Calculated properties

r2SCAN gives Gd2Co3Zn14 (space group R-3m) a Zn 3d orbital occupancy per atom of 10 and a zinc 3d band centre (filled states only, Fermi level at zero) of -7.53 eV. r2SCAN+rVV10 gives BaYCuSe3 (space group Cmcm) a Ba 5p orbital occupancy per atom of 6.0, a DOS-weighted average of E − E_VBM over occupied Ba 5p states of -13.08 eV, an Y 4d orbital occupancy per atom of 1.9, a Cu 3d orbital occupancy per atom of 9.8, a DOS-weighted average of E − E_VBM over occupied Cu 3d states of -1.85 eV and a Se 4p orbital occupancy per atom of 5.0. r2SCAN predicts that tetragonal Ca2MgNiSr (space group P4/mmm) has a Ni 3d orbital occupancy per atom of 9.2 and a nickel 3d band centre (filled states only, Fermi level at zero) of -1.55 eV. r2SCAN+rVV10 gives monoclinic Br3CTh2 (space group C2/m) a Th 6d orbital occupancy per atom of 2.2, a DOS-weighted average of E − E_VBM over occupied Th 6d states of -4.22 eV, a Th 5f orbital occupancy per atom of 0.6, a DOS-weighted average of E − E_VBM over occupied Th 5f states of -3.06 eV, a C 2p orbital occupancy per atom of 3.0 and a DOS-weighted average of E − E_VBM over occupied C 2p states of -2.82 eV. r2SCAN gives triclinic AuIrLa3 (space group P-1) a La 5d orbital occupancy per atom of 2.2, a lanthanum 5d band centre (filled states only, Fermi level at zero) of -2.06 eV, a La 4f orbital occupancy per atom of 0.2, a lanthanum 4f band centre (filled states only, Fermi level at zero) of -2.11 eV, an Ir 5d orbital occupancy per atom of 7.9 and an iridium 5d band centre (filled states only, Fermi level at zero) of -2.79 eV. r2SCAN+rVV10 predicts that monoclinic AlCl6HgNa (space group C2) has a Hg 5d orbital occupancy per atom of 9.9, a DOS-weighted average of E − E_VBM over occupied Hg 5d states of -5.17 eV, an Al 3p orbital occupancy per atom of 1.5, a Cl 3p orbital occupancy per atom of 5.5 and a DOS-weighted average of E − E_VBM over occupied Cl 3p states of -1.42 eV. r2SCAN predicts that hexagonal MgSc5Zn3 (space group P6_3/mcm) has a Sc 3d orbital occupancy per atom of 2.1, a scandium 3d band centre (filled states only, Fermi level at zero) of -1.05 eV, a Zn 3d orbital occupancy per atom of 9.9 and a zinc 3d band centre (filled states only, Fermi level at zero) of -6.92 eV. r2SCAN+U gives orthorhombic BaEr2NiO5 (space group Immm) an O 2p orbital occupancy per atom of 5.1 and a DOS-weighted average of E − E_VBM over occupied O 2p states of -2.56 eV. r2SCAN gives tetragonal AlGaNi2Rh4 (space group P4/mmm) a Ni 3d orbital occupancy per atom of 8.6, a nickel 3d band centre (filled states only, Fermi level at zero) of -2.44 eV, a Rh 4d orbital occupancy per atom of 8.4, a rhodium 4d band centre (filled states only, Fermi level at zero) of -2.96 eV, a Ga 4s orbital occupancy per atom of 1.2 and a gallium 4s band centre (filled states only, Fermi level at zero) of -7.47 eV. r2SCAN+rVV10 gives BiSnSe2I (space group P21/m) a Se 4p orbital occupancy per atom of 4.5, a DOS-weighted average of E − E_VBM over occupied Se 4p states of -2.24 eV, an I 5p orbital occupancy per atom of 5.3 and a DOS-weighted average of E − E_VBM over occupied I 5p states of -1.76 eV. r2SCAN gives LaVN2 (space group C2) a La 5d orbital occupancy per atom of 1.5, a lanthanum 5d band centre (filled states only, Fermi level at zero) of -3.69 eV, a La 4f orbital occupancy per atom of 0.2, a lanthanum 4f band centre (filled states only, Fermi level at zero) of -2.83 eV, a V 3d orbital occupancy per atom of 3.3 and a vanadium 3d band centre (filled states only, Fermi level at zero) of -3.47 eV. r2SCAN gives tetragonal IrO6RhSn (space group P4_2nm) an Ir 5d orbital occupancy per atom of 6.5, an iridium 5d band centre (filled states only, Fermi level at zero) of -4.00 eV, an O 2p orbital occupancy per atom of 4.9 and an oxygen 2p band centre (filled states only, Fermi level at zero) of -4.56 eV. r2SCAN predicts that tetragonal LaO3Sc (space group I4/mcm) has an O 2p orbital occupancy per atom of 4.9 and a DOS-weighted average of E − E_VBM over occupied O 2p states of -1.71 eV. r2SCAN gives orthorhombic IrLa5Sn2 (space group Pbam) a La 5d orbital occupancy per atom of 2.1, a lanthanum 5d band centre (filled states only, Fermi level at zero) of -1.78 eV, a La 4f orbital occupancy per atom of 0.2, a lanthanum 4f band centre (filled states only, Fermi level at zero) of -1.64 eV, an Ir 5d orbital occupancy per atom of 7.9 and an iridium 5d band centre (filled states only, Fermi level at zero) of -2.92 eV. r2SCAN gives Mg2PtZn3 (space group R-3m) a Pt 5d orbital occupancy per atom of 9.4, a platinum 5d band centre (filled states only, Fermi level at zero) of -3.73 eV, a Zn 3d orbital occupancy per atom of 10 and a zinc 3d band centre (filled states only, Fermi level at zero) of -7.79 eV. r2SCAN+rVV10 predicts that triclinic C11H9Cl2NO6 (space group P-1) has a N 2p orbital occupancy per atom of 3.2, a DOS-weighted average of E − E_VBM over occupied N 2p states of -7.05 eV, a Cl 3p orbital occupancy per atom of 5.0 and a DOS-weighted average of E − E_VBM over occupied Cl 3p states of -3.48 eV.